Simulation summary

At the r2SCAN+U, harmonic level, Mg3WO6 (space group Pc) shows a ratio of upper to lower edge of the lowest phonon band gap (r2SCAN+U, 1 if no gap) of 1.01, a zero-point vibrational energy (ZPVE) calculated with r2SCAN+U of 72.2 meV atom⁻¹, a vibrational entropy at 298 K (r2SCAN+U) of 167 J/(mol K) and a volumetric specific heat at 298 K from r2SCAN+U harmonic phonons of 3.00 MJ/(m³·K).
At the r²SCAN level, Mg3Cu4Ge4 (space group Immm) shows an energy above the hull (EAH) of 58 meV atom⁻¹, an E_coh per atom of 3.40 eV atom⁻¹, a DOS at EF of 0.28 per eV per atom, a Sommerfeld constant without mass enhancement of 7.4 mJ/(mol K²) and a volumetric mass density of 5.84 g/cc.
According to PBEsol+DMFT, Ti₁₃Fe₃ (space group Amm2) (remark: doubtful: the cells may differ in a second way, such as a distortion that only some of them made, so their differences needn't come from the stated change) has a Sommerfeld coefficient γ of 48.56 mJ/(mol K²).
According to PBEsol+DMFT, Zr₆NiIn₂ (space group P6̄2m) has a Sommerfeld coefficient γ of 28.998 mJ/(mol K²).
According to PBEsol+DMFT, Co₃Cu (space group P6̄m2) has a Sommerfeld coefficient γ of 56.92 mJ/(mol K²).
At the r²SCAN level, MgAgGa₂ (space group C2/c) shows an energy above the hull (EAH) of 93 meV atom⁻¹, an E_coh per atom of 2.60 eV atom⁻¹, a DOS at EF of 0.30 per eV per atom, a Sommerfeld constant without mass enhancement of 2.80 mJ/(mol K²) and a volumetric mass density of 6.00 g/cc.
At the r²SCAN level, YRuIn₂ (space group Cmcm) shows an energy above the hull (EAH) of 29 meV atom⁻¹, an E_coh per atom of 4.23 eV atom⁻¹, a DOS at EF of 0.45 per eV per atom, a Sommerfeld constant without mass enhancement of 4.20 mJ/(mol K²) and a volumetric mass density of 8.01 g/cc.
According to PET-MAD, harmonic, on a structure that the potential relaxed and DFT didn't, BaGe2NbN5 (space group R3m) has an upper-to-lower edge frequency ratio of the lowest phonon band gap (machine-learning potential, 1 if no gap) of 1.03, a zero-point energy from a machine-learned potential of 73.2 meV atom⁻¹ and a vibrational entropy at 298 K from a machine-learning potential of 171.0 J/(mol K).
According to r²SCAN, SmIrGe₂ (space group Immm) (remark: 4f levels left out) has an energy above the hull (EAH) of 0.0 meV atom⁻¹, a DOS at EF of 0.31 per eV per atom, a Sommerfeld constant without mass enhancement of 2.92 mJ/(mol K²), a volumetric mass density of 10.42 g/cc and a formation enthalpy with spin-orbit coupling of -0.883 eV atom⁻¹.
According to r²SCAN, Bi₂TeO₆ (space group P2₁/c) has a phonon entropy at 50 K of 29.7 J/(mol K), a phonon entropy at 100 K of 72.9 J/(mol K), a phonon entropy at 200 K of 148.5 J/(mol K), a phonon entropy at 298 K of 211.5 J/(mol K), a phonon entropy at 600 K of 347.4 J/(mol K) and a phonon entropy at 1000 K of 456.3 J/(mol K).
At the r²SCAN level, Zn2SeS (space group P-4m2) shows a CV,m at 50 K of 28.0 J/(mol K), a CV,m at 100 K of 58.4 J/(mol K), a CV,m at 200 K of 84.8 J/(mol K), a CV,m at 298 K of 92.4 J/(mol K), a CV,m at 600 K of 98.0 J/(mol K) and a CV,m at 1000 K of 99.2 J/(mol K).
According to r²SCAN, co-substituted AgAl (Zn on 1/10 Ag sites, Ga on 3/10 Al sites) has an excess volume relative to the pure elements of -2.57 %, an enthalpy of formation from the elements of -0.00218 eV/atom and a formation energy relative to competing phases of 0.019 eV/atom.
At the r2SCAN+rVV10 level, La₄Sb₃Se (space group P2/c) shows an energy above the hull (EAH) of 2 meV atom⁻¹, an E_coh per atom of 5.22 eV atom⁻¹, a DOS at EF of 0.31 per eV per atom, a Sommerfeld constant without mass enhancement of 5.84 mJ/(mol K²), a volumetric mass density of 6.26 g/cc and a formation enthalpy with spin-orbit coupling of -1.722 eV atom⁻¹.
At the r²SCAN level, CuAu-I-type MnPt shows a phonon entropy at 50 K of 6.4 J/(mol K), a phonon entropy at 100 K of 23.0 J/(mol K), a phonon entropy at 200 K of 50.4 J/(mol K), a phonon entropy at 298 K of 68.8 J/(mol K), a phonon entropy at 600 K of 102.6 J/(mol K) and a phonon entropy at 1000 K of 127.8 J/(mol K).
According to PBEsol+DMFT, Ba₂PdO₂F₂ (space group I4/mmm) has a Sommerfeld coefficient γ of 1.939 mJ/(mol K²).
At the r²SCAN level, CePt₂Al₂ (space group P4/nmm) shows an energy above the hull (EAH) of 0.0 meV atom⁻¹, an E_coh per atom of 5.68 eV atom⁻¹, a DOS at EF of 0.78 per eV per atom, a Sommerfeld constant without mass enhancement of 9.15 mJ/(mol K²), a volumetric mass density of 10.2 g/cc and a formation enthalpy with spin-orbit coupling of -1.160 eV atom⁻¹.